According to r²SCAN+rVV10, P63/mmc Hf(10-10) on Fd-3m Lu2Ti2O7(100) has a minimum interfacial distance of 2.05 Å and an interfacial dipole of -1.28 eV.
At the r2SCAN level, SrIr4In8 (I4/mmm) shows a real permittivity ε′ at 633 nm of -1.7 and an Im(ε) at 633 nm of 7.7.